DFT results

## tetragonal Fe₈Co₂SnGe (I4/mmm)
HSEsol results
remark: another spin order may be lower
net moment: 26.73 μB/formula unit

## tetragonal SmMn₂Si₂ (I4/mmm)
DFT (PBEsol) results
remark: other calculations of this phase find no net moment
magnetic moment: 8.92 μB per formula unit